Calculated properties

1. NpWO6 (Pc): r²SCAN+U minimum optical vibrational frequency 63 cm^-1
2. Cu5V2O10 (P21/c): r²SCAN+U minimum optical vibrational frequency 35 cm^-1